orthorhombic NbNi4In (space group Cmcm)
functional: r2SCAN
reflectance (450 nm): 62 %
reflectance (550 nm): 62 %
reflectance (633 nm): 61 %
reflectance (650 nm): 62 %

orthorhombic Rh2Zn5Ga (space group Pbam)
functional: r2SCAN
reflectance (450 nm): 40 %
reflectance (550 nm): 42 %
reflectance (633 nm): 57 %
reflectance (650 nm): 60 %

hexagonal Y3IrAl3Ge2 (space group P-62m)
functional: r2SCAN
reflectance (450 nm): 51 %
reflectance (550 nm): 48 %
reflectance (633 nm): 50 %
reflectance (650 nm): 50 %

hexagonal BaMo6Te6 (space group P-6)
functional: r2SCAN+rVV10
reflectance (450 nm): 46 %
reflectance (550 nm): 42 %
reflectance (633 nm): 40 %
reflectance (650 nm): 40 %

tetragonal Sc2RuSnC (space group P4/mmm)
functional: r2SCAN
reflectance (450 nm): 46 %
reflectance (550 nm): 43 %
reflectance (633 nm): 46 %
reflectance (650 nm): 47 %

Sc2CuSe (space group Cmcm)
functional: r2SCAN
reflectance (450 nm): 31 %
reflectance (550 nm): 34 %
reflectance (633 nm): 45 %
reflectance (650 nm): 47 %

orthorhombic CaCu3Al5 (space group Cmcm)
functional: r2SCAN
reflectance (450 nm): 64 %
reflectance (550 nm): 61 %
reflectance (633 nm): 60 %
reflectance (650 nm): 61 %

orthorhombic La3Ag9Au2 (space group Immm)
functional: r2SCAN
reflectance (450 nm): 48 %
reflectance (550 nm): 60 %
reflectance (633 nm): 64 %
reflectance (650 nm): 64 %

tetragonal ErRh2B2C (space group I4/mmm)
functional: r2SCAN
reflectance (450 nm): 51 %
reflectance (550 nm): 50 %
reflectance (633 nm): 50 %
reflectance (650 nm): 50 %

tetragonal Mg3In2Sn (space group P4/mmm)
functional: r2SCAN
reflectance (450 nm): 83 %
reflectance (550 nm): 84 %
reflectance (633 nm): 77 %
reflectance (650 nm): 75 %

YNi7O12 (space group Im-3)
functional: r2SCAN+U
reflectance (450 nm): 30 %
reflectance (550 nm): 25 %
reflectance (633 nm): 30 %
reflectance (650 nm): 32 %

trigonal Y2Rh12Si7 (space group P-3)
functional: r2SCAN
reflectance (450 nm): 53 %
reflectance (550 nm): 57 %
reflectance (633 nm): 59 %
reflectance (650 nm): 58 %